DFT results

At the SCAN level, CoAl (P6/mmm) shows a cell volume V of 83.43 Å³, a number of atoms in the cell of 6 and a volume per atom of 13.90 Å³.

According to r²SCAN, chalcopyrite CuGaSe2 has a cell volume V (16 atoms) of 349.0 Å³.